DFT results

| crystal | space group | method | reflectance at a wavelength of 450 nm [%] | reflectance at a wavelength of 550 nm [%] | reflectance at a wavelength of 633 nm [%] | reflectance at a wavelength of 650 nm [%] |
|---|---|---|---|---|---|---|
| Ru5WTa2B2 | P4/mbm | r2SCAN | 58 | 55 | 53 | 53 |